{"compound": "L10 CoPt", "space_group": "P4/mmm", "system": "neutral Co vacancy", "method": "r2SCAN with the RPA's correction", "cobalt vacancy energy E_vac with the random-phase approximation (RPA) correction [eV]": 1.64}